## La₂SbTe [No. 166]
r²SCAN+rVV10, harmonic, at constant volume results
C_V(298 K) from r2SCAN harmonic phonons: 97.6 J/(mol K)

## AlZnPdIr [No. 99]
r²SCAN results
energy above the convex hull: 76 meV/atom
crystal binding energy relative to isolated atoms: 4.81 eV per atom
DOS at the Fermi level: 0.21 per eV per atom
unrenormalized Sommerfeld coefficient γ_0: 1.96 mJ/(mol K²)
crystallographic density D_x: 11.85 g/cm3
energy of formation including the spin-orbit interaction: -0.726 eV per atom

## cubic TiS₂
GGA-PBEsol results
directionally averaged linear coefficient of thermal expansion (CTE) at 300 K: 14.91 ppm/K
Grüneisen parameter at 300 K: 1.213
heat capacity C_p at 300 K: 67.74 J/(mol K)
entropy (298.15 K): 76.83 J/(mol K)
measured: TiS2 (A (low-temperature solid), P-3m1): heat capacity 67.91 J/(mol K) (298 K); TiS2 (C6, P-3m1): linear thermal expansion coefficient 19.4 10⁻⁶/K (along c, 298 K, Ti1+xS2, x near 0); TiS2 (α, P-3m1): standard entropy 18.73 cal/(mol K) (298 K)

## Ba3SiO5 [I4/mcm]
r²SCAN, harmonic, at constant volume results
C_V(298 K) from r2SCAN harmonic phonons: 180.0 J/(mol K)